We ran GGA-PBEsol on MgTi2Au3 in P4/mmm and found that its unit cell volume is 100.5 Å³ and its number of atoms in the cell is 6.

When HgMgS2 in R-3m, rhombohedral is calculated with HSE, the unit cell volume (hexagonal axes) is 292.3 Å³ and the number of formula units Z is 3.

When Mo4GaS8 in F-43m, cubic is calculated with r2SCAN-L, the unit cell volume is 942.2 Å³ and the number of formula units Z is 4.

When stannite-type HgCu2SiTe4 is calculated with HSE, the unit cell volume (16 atoms) is 451.0 Å³ and the volume per atom is 28.19 Å³.

We ran GGA-PBEsol on PdNi3PtZr in R3m, rhombohedral and found that its unit cell volume (hexagonal axes, Z = 3) is 240.5 Å³.

When Ge3Te2 in P-3m1 is calculated with r2SCAN+rVV10, the unit cell volume (5 atoms) is 140.5 Å³.

We ran PBE+D3(BJ) on SnZnSe2 in R3m and found that its unit cell volume (hexagonal axes, 12 atoms) is 322.0 Å³ and its volume per atom is 26.83 Å³.

When NaScGeTe3 in P21/m is calculated with r2SCAN+rVV10, the unit cell volume is 354.7 Å³, the number of formula units Z is 2 and the volume per atom is 29.56 Å³.

We ran PET-OMat-S+D3(BJ) (machine-learned potential) on In2SeS in R3m, rhombohedral and found that its unit cell volume (hexagonal axes, 12 atoms) is 333.3 Å³.

We ran PET-MAD-S 1.6 (machine-learned potential) on AlMo in Cmcm, orthorhombic and found that its unit cell volume is 120.7 Å³, its number of atoms in the cell is 8 and its volume per atom is 15.08 Å³.

We ran r²SCAN on Li2ClBr in P-4m2, tetragonal and found that its unit cell volume is 90.53 Å³, its number of formula units Z is 1 and its volume per atom is 22.63 Å³.

When Pb5Sn7Au2Ni6 in Pm, monoclinic is calculated with GGA-PBEsol, the unit cell volume (Z = 1) is 412.4 Å³ and the volume per atom is 20.62 Å³.